DFT results

Compound & Method & Net moment [μB per formula unit] \\
\hline
corundum-type Ti$_{2}$O$_{3}$ & r²SCAN+D3 & 0.00 \\